Calculated properties

Within r2SCAN+rVV10, VAgP2Se6 in P1, No. 1 is found to have a T_Curie of 35 K, a T_MF of 53 K, a T_CW of 53 K, a spin-wave bandwidth of 27 meV, a spin wave stiffness parameter D_sw of 73 meV Å² and an A_exch of 0.25 pJ/m. Experimentally, VAgP2Se6 (C2) has a Curie temperature of 29 K (powder).
Within DFT (r2SCAN), OsScYO6 in P-31c, No. 163 is found to have a T_Curie of 198 K, a T_MF of 251 K, a T_CW of 251 K and a spin-wave bandwidth of 87 meV.
Within r2SCAN+U, Cr3VP6O24 in P1, No. 1 is found to have a T_Curie of 119 K, a T_MF of 179 K, a T_CW of 161 K, a spin-wave bandwidth of 115 meV, a spin wave stiffness parameter D_sw of 218 meV Å² and an A_exch of 1.0 pJ/m.
Na3GdMn3O3(AsO4)3 in P63/m was studied in r2SCAN+U, where its T_Curie equals 39 K, its T_MF equals 126 K, its T_CW equals 72 K, its spin-wave bandwidth equals 34 meV, its spin wave stiffness parameter D_sw equals 12 meV Å² and its A_exch equals 0.28 pJ/m.
VPaLiO5 in C2/c, No. 15 was studied in DFT (r2SCAN), where its T_Curie equals 23 K, its T_MF equals 30 K, its T_CW equals 30 K, its spin-wave bandwidth equals 23 meV, its spin wave stiffness parameter D_sw equals 75 meV Å² and its A_exch equals 0.25 pJ/m.
Within r2SCAN+U, CaEuPBr in R3m is found to have a T_Curie of 5.1 K, a spin wave stiffness parameter D_sw of 1.2 meV Å² and an A_exch of 0.03 pJ/m.
AlFeMnS4 in P4_122, No. 91 was studied in DFT (r2SCAN), where its T_Curie equals 497 K, its T_MF equals 738 K, its T_CW equals -998 K and its spin-wave bandwidth equals 96 meV.
Cs3MoBr7 in Cm was studied in r2SCAN+U+rVV10, where its T_Curie equals 11 K, its T_MF equals 27 K, its T_CW equals 27 K and its spin-wave bandwidth equals 14 meV.
Sc6AlSb2 in P-62m was studied in DFT (r2SCAN), where its T_Curie equals 527 K, its T_MF equals 774 K, its T_CW equals 754 K and its spin-wave bandwidth equals 847 meV.
BaV3B4O12 in P1, No. 1 was studied in r2SCAN+U, where its T_Curie equals 57 K, its T_MF equals 120 K, its T_CW equals 79 K, its spin-wave bandwidth equals 117 meV, its spin wave stiffness parameter D_sw equals 43 meV Å² and its A_exch equals 0.41 pJ/m.
braunite Mn7SiO12 was studied in r2SCAN+U, where its T_Curie equals 225 K, its T_MF equals 317 K, its T_CW equals 302 K, its spin-wave bandwidth equals 71 meV, its spin wave stiffness parameter D_sw equals 66 meV Å² and its A_exch equals 3.6 pJ/m.
Cr2MnBiO8 in Cmmm, No. 65 was studied in DFT (r2SCAN), where its T_Curie equals 244 K, its T_MF equals 355 K, its T_CW equals -66 K and its spin-wave bandwidth equals 135 meV.
Within DFT (r2SCAN), Mn2AgCs3Br9 in P-3m1, No. 164 is found to have a T_Curie of 316 K, a T_MF of 403 K, a T_CW of 403 K and a spin-wave bandwidth of 68 meV.
VCaSi2O7 in C2, No. 5 was studied in r2SCAN+U, where its T_Curie equals 11 K, its T_MF equals 16 K, its T_CW equals 16 K, its spin-wave bandwidth equals 15 meV, its spin wave stiffness parameter D_sw equals 35 meV Å² and its A_exch equals 0.11 pJ/m.
Within r2SCAN+U, WCrO4 in Pc, No. 7 is found to have a T_Curie of 86 K, a T_MF of 172 K, a T_CW of 97 K, a spin-wave bandwidth of 134 meV, a spin wave stiffness parameter D_sw of 30 meV Å² and an A_exch of 0.75 pJ/m.